Calculations on Ca4SeS5 [Cm] with r²SCAN yield a Ca-site bond length averaged over the 7 nearest neighbours of 2.952 angstrom.